DFT results

With r2SCAN+rVV10 with HSE06 band edges, we obtain for Cmcm Al2TiO5(010) on F-43m GaAs(110) a valence band discontinuity ΔEv (positive if higher in the film) of -3.70 eV and a conduction band discontinuity ΔEc (positive if higher in the film) of -0.28 eV.
Calculations on the LaOS (201) [Cmce]/Ga₂AsP (100) [P4̄m2] [zincblende (110)] heterointerface with r2SCAN+rVV10 with HSE06 band edges yield a valence band discontinuity ΔEv (positive if higher in the film) of -0.528 eV and a conduction band discontinuity ΔEc (positive if higher in the film) of 0.226 eV.
With r2SCAN+rVV10 with HSE06 band edges, we obtain for Fm-3m PbS(110) on Cmcm CaPtO3(110) a valence band discontinuity ΔEv (positive if higher in the film) of 0.61 eV.
With r2SCAN+rVV10 with HSE06 band edges, we obtain for R-3 MgTiO3(0001) on R-3m Ba3P2O8(0001), fit 2 a valence band discontinuity ΔEv (positive if higher in the film) of -0.348 eV and a conduction band discontinuity ΔEc (positive if higher in the film) of -2.14 eV.